We ran HSE06 hybrid DFT on Fe2Cu3CaSb2O12 (space group Pn-3) and found that its calculated energy gap is 3.20 eV.
When Ta2Rb3AsS11 (space group Cc) is calculated with r²SCAN+SOC, the hole-band spin splitting is 0.00 meV and the conduction-band spin splitting Δc is 18 meV.
We ran r²SCAN+rVV10 shifted to the HSE06 gap on SnMgTl2S4 (space group I-42m) and found that its calculated optical absorption onset relative to Eg is 1.33 eV, its direct absorption onset at α = 10 μm⁻¹ is 3.10 eV, its 589 nm absorption coefficient due to k-conserving transitions is 0.071 per μm and its η_max of an ideal 0.5 μm thick solar cell (direct transitions only) is 5.7 %.
We ran HSE06 hybrid DFT on La on Ti's site in tetragonal BaTiO3 (space group P4mm) (remark: further charges may be stable; By its imaginary polar vibration the perfect crystal would distort at 0 K, and these numbers are for the undistorted form) and found that its (0/−1) charge transition level above the VBM is 0.35 eV and its (0/−1) charge transition level below the CBM is 3.00 eV.
We ran r²SCAN+rVV10 on FeNiCuS4 (space group C2/m) and found that its max. atomic moment is 3.31 μ_B, its magnetization is 0.01 T, its unsigned degree of spin polarisation at EF is 18 % and its ferromagnetic stabilization energy relative to the lowest competing magnetic order is -82.9 meV per magnetic atom.
We ran r2SCAN meta-GGA on IrZrGe2 (space group Immm) and found that its D(EF) with spin-orbit interaction is 0.33 per eV per atom.
We ran r2SCAN meta-GGA on V4CoS8 (space group P63/mmc) and found that its mean atoms-in-molecules (AIM) basin volume for Co is 10.1 Å3, its mean atoms-in-molecules (AIM) basin volume for V is 9.1 Å3 and its mean atoms-in-molecules (AIM) basin volume for S is 20.5 Å3.
We ran r2SCAN meta-GGA on Rh2FeSe4 (space group C2/m) and found that its vibrational Helmholtz free energy at 50 K is 29 meV/atom, its vibrational Helmholtz free energy at 100 K is 26 meV/atom, its vibrational Helmholtz free energy at 200 K is 7 meV/atom, its vibrational Helmholtz free energy at 298 K is -23 meV/atom, its vibrational Helmholtz free energy at 600 K is -159 meV/atom and its vibrational Helmholtz free energy at 1000 K is -398 meV/atom.
We ran HSE06 hybrid DFT on Mg4RbSb3 (space group P4/mmm) (at a pressure of 2 GPa) and found that its cell parameter a is 4.626 angstrom, its lattice parameter c is 10.89 angstrom, its calculated density is 3.905 g/cm^3 and its mean nearest-neighbour distance is 2.943 angstrom.
When ordered Hf0.5Ti0.5O2 (space group P2/c) (spin polarisation off) is calculated with r2SCAN meta-GGA, the G is 67.5 GPa and the Young's modulus (Y) is 178 GPa.
We ran r2SCAN meta-GGA on MoZrB2 (space group Amm2) and found that its n(Zr 4d) per atom summed over filled states is 3.0, its DOS-weighted average of E − EF over occupied Zr 4d states is -3.04 eV, its n(Mo 4d) per atom summed over filled states is 5.2, its DOS-weighted average of E − EF over occupied Mo 4d states is -2.93 eV, its n(B 2p) per atom summed over filled states is 2.5 and its DOS-weighted average of E − EF over occupied B 2p states is -4.40 eV.
We ran r2SCAN meta-GGA on Mo3Cr3Ge2 (space group Pmm2) and found that its bulk modulus is 165 GPa.
We ran r2SCAN meta-GGA on a randomly substituted solid solution of LuxGd1−xTaO4 (x = 0.875) (space group P2/c) and found that its formation energy per atom is -3.52 eV/atom.
When MnAs2O6 (space group P-31m) is calculated with r²SCAN+U, the average Mn vibrational frequency ωav is 169 1/cm, the average As vibrational frequency ωav is 322 1/cm and the average O vibrational frequency ωav is 516 1/cm.
We ran r2SCAN meta-GGA on Pt5LaGe2 (space group Immm) and found that its n(La 5d) per atom summed over filled states is 2.1, its DOS-weighted average of E − EF over occupied La 5d states is -3.26 eV, its n(La 4f) per atom summed over filled states is 0.2, its DOS-weighted average of E − EF over occupied La 4f states is -2.45 eV, its n(Pt 5d) per atom summed over filled states is 9.0 and its DOS-weighted average of E − EF over occupied Pt 5d states is -3.80 eV.
When Mo substituting for Bi (MoBi) (site 2 of 3) in Bi2Sc3Se (space group C2/m) (1 of 12 replaced) is calculated with r²SCAN-L (remark: doubtful: it includes the strain energy of another functional's geometry), the energy of substitution is 2.45 eV.